Formula; Symmetry; Theory; Result
Hf2PtCu; P21/m; r²SCAN; "unit-cell volume 142.7 Å³; number of formula units Z 2"
B4 MgSe; -; PET-OMAD-S (machine-learned potential); unit-cell volume (Z = 2) 104.6 Å³